First-principles data

HSE06 predicts that ScNbNi2Sn2 (R3m) has an electronic dielectric constant of 19.8, a refractive index n of 4.45, a linear birefringence of 0.151, a reflectivity below the band gap of 0.401 and an electronic polarizability α<sub>e</sub> of 22.5 Å³ per formula unit.
PBEsol gives orthorhombic Be<sub>2</sub>CdS<sub>2</sub>Se (#36) a bulk modulus K of 79 GPa.
MS-PBEl predicts that the (110) tetragonal MnNiN<sub>2</sub> surface (#122) (slab thickness = 9.0 Å) has a density of states within about 0.2 eV of the Fermi energy of 0.627 states/eV per atom.
PBEsol+DMFT gives hexagonal Nb<sub>2</sub>SiC (#194) (-1% equibiaxial strain in (0001)) a maximum long-time d-shell magnetic moment in the paramagnetic phase of 0.038 μB, a largest instantaneous d-shell magnetic moment of 1.687 μB and a quasiparticle mass renormalization of 1.056.
r²SCAN with spin–orbit coupling gives free carriers (electrons) in monazite-type CaSO<sub>4</sub> (#14) a 600 K Seebeck coefficient when doped to 1e+18 carriers per cubic centimeter of -501 uV/K, a 600 K Seebeck coefficient when doped to 1e+19 carriers per cubic centimeter of -306 uV/K, a 600 K Seebeck coefficient when doped to 1e+20 carriers per cubic centimeter of -132 uV/K and a 600 K Seebeck coefficient when doped to 1e+21 carriers per cubic centimeter of -50 uV/K.
HSE06 gives a titanium-for-zirconium substitution (Ti<sub>Zr</sub>) in trigonal Sc<sub>2</sub>ZrN<sub>3</sub> (#164) (1 of 4 replaced) a density of states within about 0.4 eV of the Fermi energy of 0.154 states/eV per atom.
HSE06 predicts that C8H20I4N2Pb (P21/c) has a theoretical energy band gap of 2.71 eV.
r²SCAN predicts that monoclinic CuBF<sub>4</sub> (#14) has a Cu 3d electron count per atom (filled states) of 9.8, a band center ε_3d − E<sub>VBM</sub> of occupied Cu states of -0.84 eV, a B 2p electron count per atom (filled states) of 0.8, a band center ε_2p − E<sub>VBM</sub> of occupied B states of -9.00 eV, a F 2p electron count per atom (filled states) of 5.5 and a band center ε_2p − E<sub>VBM</sub> of occupied F states of -6.77 eV.
r²SCAN predicts that V4Al2CN (P-3m1) has an elastic constant C<sub>11</sub> of 352 GPa, an elastic constant C<sub>12</sub> of 76.5 GPa, an elastic constant C<sub>13</sub> of 126 GPa, an elastic constant C<sub>33</sub> of 355 GPa, an elastic constant C<sub>44</sub> of 159 GPa and an elastic constant C<sub>14</sub> of -3.8 GPa.
HSE06 gives cubic V<sub>2</sub>MoRh (#225) (remark: doubtful) a mean Fermi speed of 3.197 10⁵ m/s.
r²SCAN gives interstitial O in NbIrGe (Pnma) a binding energy (BE) of one additional O atom of 0.71 eV, an effective volume of one added oxygen atom of 8.2 Å³ and a net cell magnetic moment change ΔM for one added O atom of 0.00 μB.
r²SCAN predicts that tetragonal Y<sub>2</sub>HfN<sub>3</sub> (#139) has a g(E<sub>F</sub>) of 0.18 per eV per atom.
r²SCAN predicts that Ge5F12 (P21/c) has a hole DOS mass m<sub>dh</sub> of 8.4 m₀, a VB effective density of states at 300 K of 6.1e+20 cm⁻³ and an energy offset between the first and second valence bands of 0.00 eV.
PBEsol with spin–orbit coupling gives tetragonal TiPt<sub>8</sub> (#139) a ρ(300 K) of 17.0 uOhm cm.
LDA predicts that rhombohedral HfTaMoS<sub>6</sub> (#146) has a density of states within about 0.2 eV of the Fermi energy of 0.542 states/eV per atom and a largest local magnetic moment (spin contribution) of 0.000 μB.
r²SCAN gives orthorhombic La<sub>2</sub>Pd<sub>4</sub>Al<sub>3</sub> (#64) an unscreened Drude ħω_p of 2.43 eV, a smallest eigenvalue of the unscreened plasma frequency tensor of 2.24 eV, an energy of the lowest-lying plasmon of 12.88 eV, a plasmonic figure of merit −ε′/ε″ at 633 nm of 0.18, a total solar absorptance of an opaque surface of 41 % and a visible light transmittance of a 10 nm film of 29 %.